{"formula": "TiNbRuAl", "sg": "F-43m, cubic", "case": "P = 2.5 GPa", "xc": "DFT-PBE", "N(E) within ~0.2 eV of EF [states/eV per atom]": 1.327, "average band velocity magnitude at EF [10⁵ m/s]": 2.445}
{"formula": "LiAsO₃ (lithium metaarsenate)", "sg": "R-3c, rhombohedral", "xc": "DFT-PBEsol", "ΔHf [eV per atom]": -1.39}